{"compound": "IrGe", "space_group": "Pnma, no. 62", "method": "r²SCAN, harmonic", "highest frequency in the r²SCAN phonon dispersion [cm^-1]": 263, "lowest cell-doubling phonon frequency (r2SCAN, negative if imaginary) [cm^-1]": 34, "high-to-low edge ratio of the lowest-lying vibrational band gap at the r2SCAN level (1 if no gap opens)": 1, "RMS displacement of Ge along one axis at 0 K (r2SCAN) [Å]": 0.0379, "centroid of the Ge-projected phonon DOS calculated with r2SCAN [cm^-1]": 193, "⟨F⟩_Ge (r²SCAN) [N/m]": 173}